tetragonal ordered Cd0.5Zn0.5SiP2 (I-4, tetragonal); r2SCAN; rms displacement of Cd along c at 298 K 0.105 angstrom; rms displacement of Cd perpendicular to c at 298 K 0.098 angstrom; rms displacement of Zn along c at 298 K 0.100 angstrom; rms displacement of Zn perpendicular to c at 298 K 0.097 angstrom; rms displacement of Si along c at 298 K 0.077 angstrom; rms displacement of Si perpendicular to c at 298 K 0.079 angstrom
rhombohedral dibismuth tritelluride (Bi2Te3) (R3m, rhombohedral); r2SCAN+rVV10; rms displacement of Bi along c at 298 K 0.135 angstrom; rms displacement of Bi perpendicular to c at 298 K 0.116 angstrom; rms displacement of Te along c at 298 K 0.122 angstrom; rms displacement of Te perpendicular to c at 298 K 0.108 angstrom
monoclinic ThCu2Ba2Se5 (C2/m, monoclinic); r2SCAN+rVV10; rms displacement u_rms of Ba along [100] at T = 298 K 0.109 angstrom; rms displacement u_rms of Ba along [010] at T = 298 K 0.094 angstrom; rms displacement of Ba along c at 298 K 0.124 angstrom; rms displacement u_rms of Cu along [100] at T = 298 K 0.122 angstrom; rms displacement u_rms of Cu along [010] at T = 298 K 0.129 angstrom; rms displacement of Cu along c at 298 K 0.109 angstrom
CaWO4 (I41/a); r2SCAN; rms displacement of Ca along c at 298 K 0.082 angstrom; rms displacement of Ca perpendicular to c at 298 K 0.085 angstrom; rms displacement of W along c at 298 K 0.086 angstrom; rms displacement of W perpendicular to c at 298 K 0.071 angstrom; rms displacement of O along c at 298 K 0.097 angstrom; rms displacement of O perpendicular to c at 298 K 0.097 angstrom
Ca2CrO4Cl (Pbcm); r2SCAN+U; rms displacement u_rms of Ca along [100] at T = 298 K 0.093 angstrom; rms displacement u_rms of Ca along [010] at T = 298 K 0.086 angstrom; rms displacement of Ca along c at 298 K 0.099 angstrom; rms displacement u_rms of Cr along [100] at T = 298 K 0.070 angstrom; rms displacement u_rms of Cr along [010] at T = 298 K 0.074 angstrom; rms displacement of Cr along c at 298 K 0.074 angstrom
monoclinic ordered Cs0.4Li0.6I (C2/m, monoclinic); r2SCAN+rVV10; rms displacement u_rms of I along [100] at T = 298 K 0.179 angstrom; rms displacement u_rms of I along [010] at T = 298 K 0.187 angstrom; rms displacement of I along c at 298 K 0.181 angstrom
Rb2Pt(IO3)6 (R-3); r2SCAN; rms displacement of O along c at 298 K 0.130 angstrom; rms displacement of O perpendicular to c at 298 K 0.127 angstrom
monoclinic PtGeO4 (C2/m, monoclinic); r2SCAN+rVV10; rms displacement u_rms of Pt along [100] at T = 298 K 0.085 angstrom; rms displacement u_rms of Pt along [010] at T = 298 K 0.047 angstrom; rms displacement of Pt along c at 298 K 0.046 angstrom; rms displacement u_rms of Ge along [100] at T = 298 K 0.094 angstrom; rms displacement u_rms of Ge along [010] at T = 298 K 0.053 angstrom; rms displacement of Ge along c at 298 K 0.052 angstrom